Computed values

YPd3Cu8 (space group P3m1, No. 156) was studied in DFT (r2SCAN), where its imaginary part of the interband dielectric function at 3 eV equals 13 and its imaginary part of the interband dielectric function at 5 eV equals 6.0.

Within DFT (r2SCAN), the (021) facet of NbMo5 (space group Cmmm, No. 65) is found to have a surface energy σ of 3.2 J/m^2.

HfZr2Co3Zn3In3 (space group Imm2, No. 44) (under biaxial strain of +1% in the (001) plane) was studied in HSEsol, where its total energy per atom referenced to zero strain equals 1.114 meV/atom and its mean in-plane stress (negative in compression) equals 1.137 GPa.

TaCu2Au3 (space group P4/mmm, No. 123) was studied in DFT (r2SCAN), where its Ta 5d projected DOS at the Fermi level (states/eV per Ta atom) equals 1.24, its Cu 3d projected DOS at the Fermi level (states/eV per Cu atom) equals 0.11 and its Au 5d projected DOS at the Fermi level (states/eV per Au atom) equals 0.14.

Within DFT (r2SCAN), Nb4O5 (space group P4_2/nmc, No. 137) is found to have a distance between the nearest niobium and oxygen atoms of 2.09 Å.

FeHgSn2 (space group Aea2, No. 41) was studied in DFT (r2SCAN), where its atomic volume equals 23 Å³/atom.

Within DFT (r2SCAN), Ta2Ir2InSb (space group I-42d) is found to have an energy separation between the two highest valence bands of 0.00 eV.

CuInSn (space group F-43m, No. 216) was studied in DFT (r2SCAN), where its Fermi velocity vF (rms) equals 1.18 ×10⁶ m/s, its Allen–Dynes logarithmically averaged phonon energy equals 11 meV, its coupling-weighted RMS phonon energy equals 13 meV, its Eliashberg function moment 2∫ω α²F(ω) dω equals 67 meV², its energy below which phonons contribute 50% of the EPC constant λ equals 12 meV and its maximum phonon energy equals 21 meV.

Within DFT (r2SCAN), NaTlP2O7 (space group P-1, No. 2) is found to have a calculated Eg of 2.4 eV.

A phosphorus-on-silicon substitution neighboring a nitrogen-on-oxygen substitution in HfSiO4 (space group I4_1/amd, No. 141) was studied in hybrid DFT (HSE06) (remark: N_O–P_Si(+5) may not be converged), where its net spin magnetic moment ms at defect charge +5 equals 1 μ_B.

Within hybrid DFT (HSE06), the (100) surface of tetragonal PbTiO3 (space group P4mm) (ending in PbO over TiO2, from the bulk band edges) is found to have an E_vac − E_CBM of 1.9 eV.

MnTiVO4 (space group P4122) was studied in r²SCAN+U, where its highest magnetic moment on any atom equals 4.02 μ_B, its magnetisation μ0M equals 0.00 T and its ferromagnetic stabilization energy relative to the lowest competing magnetic order equals -80 meV per magnetic atom.